Computed values

Within r2SCAN+U, triclinic Co2 Na1 O4 (P-1, No. 2) is found to have a net moment per formula unit of 0.00 μB.

monoclinic Fe2 K3 O12 P3 (C2/c, No. 15) was studied in r2SCAN+U, where its net moment per formula unit equals 0.00 μB.